Simulation summary

formula	symmetry	functional	result
Fe5P6TeO24	P1	r²SCAN+U	effective mass of conduction electrons along a direction inclined 21° to the reciprocal lattice vector a* 2.4 m₀; electron effective mass at 18° from the normal to the ac plane 2.5 m₀; m_e* (10° from [011]) 3.0 m₀
CmS2	P21/c	r²SCAN	conduction-band effective mass along c 0.40 m₀; effective electron mass in the b direction 0.42 m₀; a-axis electron effective mass 0.67 m₀
cyclotriborazane (B3N3H12)	-	r²SCAN+rVV10	effective electron mass in the b direction 0.76 m₀; conduction-band effective mass along c 2.6 m₀; a-axis electron effective mass 3.0 m₀
C18H36Cl4N8O6Pt	P-1	r²SCAN+rVV10	effective electron mass in the b direction 14 m₀
Pb3Rb2O6	C2/m	r²SCAN	electron effective mass m_e* at 4° from c 2.5 m₀; effective electron mass in the b direction 3.0 m₀; effective mass of conduction electrons along a direction inclined 4° to the reciprocal lattice vector a* 3.1 m₀
CdAg2GeCl6	R3	r²SCAN+rVV10	electron effective mass in the ab plane 1.1 m₀; conduction-band effective mass along c 0.69 m₀
BaSe3	Pc	r²SCAN+rVV10	electron mass 9° off the a-axis 0.21 m₀; electron effective mass along a direction 9° from the reciprocal axis c* 1.1 m₀; effective electron mass in the b direction 9.9 m₀
AlBaLiP2	C2/m	r²SCAN	effective electron mass in the b direction 0.16 m₀; electron effective mass m_e* at 7° from c 1.1 m₀; effective mass of conduction electrons along a direction inclined 7° to the reciprocal lattice vector a* 2.6 m₀
TaOBr3	C2/m	r²SCAN+rVV10	electron effective mass m_e* at 12° from c 3.2 m₀; effective electron mass in the b direction 4.7 m₀; effective mass of conduction electrons along a direction inclined 12° to the reciprocal lattice vector a* 8.4 m₀
Li2Cr2PaO7	Cm	r²SCAN+U	m_e* (3° from [101]) 2.7 m₀; effective electron mass in the b direction 3.2 m₀; m_e* (22° from [10−1]) 10 m₀
PdKRb2O2	Pnnm	r²SCAN+rVV10	a-axis electron effective mass 19 m₀; conduction-band effective mass along c 30 m₀
Na3LiTi2F12	P-421c	r²SCAN	conduction-band effective mass along c 49 m₀